Compound & Symmetry & Functional & Result \\
\hline
Ag$_4$Au$_5$Zn & P2/m, monoclinic & DFT-r2SCAN & unit cell volume (10 atoms) 170.7 Å³ \\
SnSi & P6$_3$/mmc, hexagonal & DFT-r2SCAN & conventional cell volume (8 atoms) 216.7 Å³ \\
AgFe$_3$Se$_5$ & P1, triclinic & DFT-r2SCAN & unit cell volume 217.3 Å³; number of formula units Z 1; volume per atom 24.14 Å³ \\
InAl$_3$NSb$_3$ & R3m, rhombohedral & DFT-HSE06 & unit-cell volume (hexagonal axes, 24 atoms) 583.5 Å³ \\
BNbO$_4$ & I4$_1$/amd, tetragonal & DFT-r2SCAN & unit cell volume 217.6 Å³; number of formula units Z 4 \\
MgSiP$_2$ (magnesium silicon diphosphide) & Pna2$_1$, orthorhombic & DFT-HSE06 & cell volume V (Z = 4) 334.7 Å³ \\
MgNi$_2$B$_2$ & I4/mmm, tetragonal & DFT-PBEsol & cell volume V (Z = 2) 97.23 Å³ \\
BeZnSi$_2$Sb$_3$P & P1, triclinic & LC-ωPBE & unit cell volume 181.1 Å³; number of formula units Z 1 \\
NbWMoSe$_6$ & Cm, monoclinic & rVV10 & conventional cell volume 390.7 Å³; number of atoms in the cell 18; volume per atom 21.71 Å³ \\
TiAl$_8$ & I4/mmm, tetragonal & EAM (force field) & unit cell volume (18 atoms) 296.5 Å³ \\
Co$_3$GaAl$_2$In & C2/m, monoclinic & DFT-PBEsol & cell volume V 191.7 Å³; number of formula units Z 2 \\
Pb$_4$Ga$_4$GeS$_{12}$ & P$\bar{4}$2$_1$c, tetragonal & vdW-DF3-opt2 & cell volume (Z = 2) 985.3 Å³; volume per atom 23.46 Å³ \\